1. CuO2Pd [Pmmm, no. 47]: r2SCAN meta-GGA calculated density 7.19 g/cm3, cohesion energy 4.08 eV per atom, N(E_F) 0.281 per eV per atom
2. Mn7Mo2Ti4 [R-3m, no. 166]: r2SCAN meta-GGA calculated density 6.90 g/cm3, cohesion energy 4.14 eV per atom, N(E_F) 0.85 per eV per atom